When Ac3CoMn2O9 (space group P-3m1) is calculated with HSE06, the sizes of the largest moments within atomic spheres (Mn) is 3.19 μB and the sizes of the largest moments within atomic spheres (Co) is 2.47 μB.
When Li₄CoH₆ (space group No. 128) is calculated with HSE06, the sizes of the largest moments within atomic spheres (Co) is 0.76 μB.
When Cs₂KZrCl₆ (space group No. 225) is calculated with HSE06, the sizes of the largest moments within atomic spheres (Zr) is 0.56 μB.
We ran HSE06 on BaLaMnO4 (space group Pnma) and found that its sizes of the largest moments within atomic spheres (Mn) is 3.16 μB and its sizes of the largest moments within atomic spheres (O) is 0.11 μB.
We ran HSE06 on TlMn(BO₃)₂ (space group No. 2) and found that its sizes of the largest moments within atomic spheres (Mn) is 3.38 μB.
We ran HSE06 on tungsten violet oxide (W₁₈O₄₉) (space group No. 10) and found that its sizes of the largest moments within atomic spheres (W) is 0.18 μB.
We ran HSE06 on TlBiCuCl₆ (space group No. 5) and found that its sizes of the largest moments within atomic spheres (Cu) is 0.66 μB.
We ran HSE06 on RbBiAuCl₆ (space group No. 5) and found that its sizes of the largest moments within atomic spheres (Au) is 0.48 μB and its sizes of the largest moments within atomic spheres (Cl) is 0.11 μB.
We ran HSE06 on Tl₂Ag₅F₁₂ (space group No. 2) and found that its sizes of the largest moments within atomic spheres (Ag) is 0.58 μB and its sizes of the largest moments within atomic spheres (F) is 0.10 μB.
When RbKBiF₆ (space group No. 163) is calculated with HSE06, the sizes of the largest moments within atomic spheres (Bi) is 0.15 μB and the sizes of the largest moments within atomic spheres (F) is 0.12 μB.
We ran HSE06 on K3CdF6 (space group P-1) and found that its sizes of the largest moments within atomic spheres (Cd) is 0.24 μB and its sizes of the largest moments within atomic spheres (F) is 0.23 μB.
We ran HSE06 on Sr2La2MgMnO8 (space group Pmm2) and found that its sizes of the largest moments within atomic spheres (Mn) is 2.57 μB.
When NaLiUCl6 (space group P-31c) is calculated with HSE06, the sizes of the largest moments within atomic spheres (U) is 1.88 μB.
We ran HSE06 on C₁₂H₁₂Cl₄CuN₂ (space group No. 2) and found that its sizes of the largest moments within atomic spheres (Cu) is 0.63 μB.
When Ba2NiTe4O10Cl2 (space group P-1) is calculated with HSE06, the sizes of the largest moments within atomic spheres (Ni) is 1.69 μB.
When Mg30CoMnO32 (space group P4/mmm) is calculated with HSE06, the sizes of the largest moments within atomic spheres (Mn) is 4.18 μB and the sizes of the largest moments within atomic spheres (Co) is 2.59 μB.
We ran HSE06 on zirconium dichloride (ZrCl₂) (space group No. 2) and found that its sizes of the largest moments within atomic spheres (Zr) is 0.19 μB.
We ran HSE06 on CsLiIrF6 (space group P312) and found that its sizes of the largest moments within atomic spheres (Ir) is 0.54 μB.
When MgZn2V3O8 (space group C2/m) is calculated with HSE06, the sizes of the largest moments within atomic spheres (V) is 1.47 μB.
We ran HSE06 on Cs₃KRu₂O₈ (space group No. 164) and found that its sizes of the largest moments within atomic spheres (Ru) is 0.81 μB and its sizes of the largest moments within atomic spheres (O) is 0.18 μB.
We ran HSE06 on CaMnO₂ (space group No. 123) and found that its sizes of the largest moments within atomic spheres (Mn) is 4.34 μB.
We ran HSE06 on InMoF₆ (space group No. 12) and found that its sizes of the largest moments within atomic spheres (Mo) is 1.74 μB.
We ran HSE06 on ReO2Br2 (space group I4/mmm) and found that its sizes of the largest moments within atomic spheres (Re) is 0.28 μB and its sizes of the largest moments within atomic spheres (Br) is 0.11 μB.
When NpB₂O₆ (space group No. 5) is calculated with HSE06, the sizes of the largest moments within atomic spheres (Np) is 0.79 μB.